Computed values

- Zr3TiRh2 (space group Fmm2): DFT-r2SCAN net magnetic moment 0.84 μB/formula unit
- Mn5B2Si (space group I4/mcm): DFT-PBEsol net magnetic moment 6.89 μB/formula unit
- KCa(OH)3 (space group R3c): r²SCAN+rVV10 net magnetic moment 0.00 μB/formula unit
- IrPO2F6 (space group Cmmm): HSE06+D3 (remark: another spin order may be lower) net magnetic moment 2.0 μB/formula unit
- NdAlSi2 (space group P-3m1): DFT-PBEsol (remark: another spin order may be lower) net magnetic moment 3.40 μB/formula unit
- Ru2Co3Ni5Ag6 (space group P1): DFT-HSE06 (remark: another spin order may be lower) net magnetic moment 14.79 μB/formula unit
- BaCdPF (space group P4/nmm): r²SCAN+rVV10 net magnetic moment 0.00 μB/formula unit
- Mn3Pt (space group Pm-3m): DFT-r2SCAN net magnetic moment 12.23 μB/formula unit
- RuNiPt4 (space group Amm2): DFT-r2SCAN (remark: another spin order may be lower) net magnetic moment 3.86 μB/formula unit
- RbGaH4 (space group I41/amd): DFT-r2SCAN net magnetic moment 0.00 μB/formula unit
- YTa3N6 (space group P2_1/c): DFT-r2SCAN net magnetic moment 0.00 μB/formula unit
- Bi8Ge6O23(O2) (space group P1): HSEsol net magnetic moment 0.00 μB/formula unit
- Ca2FeSbO6 (space group P21/m): optB88-vdW (remark: not the ground state) net magnetic moment 4.59 μB/formula unit
- La25Ti (space group P6_3/m): DFT-r2SCAN net magnetic moment 0.00 μB/formula unit
- MgTi2N3 (space group Immm): DFT-r2SCAN net magnetic moment 0.00 μB/formula unit
- MnCoPt3Pd3 (space group P-4m2): DFT-PBE (remark: another spin order may be lower) net magnetic moment 7.75 μB/formula unit
- Pt2Ti4N3 (space group P-3m1): DFT-PBEsol net magnetic moment 0.00 μB/formula unit
- Sr2RuIrO6 (space group R-3): DFT-r2SCAN net magnetic moment 3.0 μB/formula unit
- KAgUS3 (space group P2_1/m): r²SCAN+rVV10 net magnetic moment 2.00 μB/formula unit
- Ba4SrO5 (space group I4/mmm): DFT-HSE06 net magnetic moment 0.00 μB/formula unit
- Fe7TlN2 (space group P4/mmm): DFT (LDA) (remark: another spin order may be lower) net magnetic moment 12.16 μB/formula unit
- BiCrBPTe6 (space group P-1): r²SCAN+rVV10 (remark: the magnetic order is undecided) net magnetic moment 3.0 μB/formula unit
- MoH2F8 (space group Cmc2_1): r²SCAN+rVV10 net magnetic moment 0.00 μB/formula unit
- CaZnHf2N4 (space group C2/m): DFT-r2SCAN net magnetic moment 0.00 μB/formula unit
- SrSiN2 (space group P2_1/c): DFT-r2SCAN net magnetic moment 0.00 μB/formula unit
- SrFeP2O7 (space group P2_1/c): r²SCAN+U net magnetic moment 0.00 μB/formula unit
- RbCuMnS2 (space group Cmme): DFT-r2SCAN net magnetic moment 0.00 μB/formula unit
- SbAsS3 (space group Pnma): HSE06+D3 net magnetic moment 0.00 μB/formula unit
- LaRh6GaGe3 (space group Amm2): DFT-r2SCAN net magnetic moment 0.00 μB/formula unit
- NpGa2 (space group P4_332): DFT-r2SCAN net magnetic moment 0.00 μB/formula unit
- CrMn4GeC (space group Cmc2_1): DFT-PBE (remark: another spin order may be lower) net magnetic moment 1.92 μB/formula unit
- ZrCu2As2 (space group Cmcm): DFT-r2SCAN net magnetic moment 0.00 μB/formula unit